{"formula": "NiAs-type magnesium sulfide", "xc": "HSE06", "unit-cell volume (4 atoms) [Å³]": 70.44, "volume per atom [Å³]": 17.61}
{"formula": "TiRuAs", "sg": "P-62m", "xc": "r2SCAN", "unit-cell volume [Å³]": 134.1, "number of formula units Z": 3, "volume per atom [Å³]": 14.90}